When Ti2WO6 (titanium tungsten oxide) in P21/m is calculated with r2SCAN+U, the unit-cell volume (18 atoms) is 239.8 Å³ and the volume per atom is 13.32 Å³.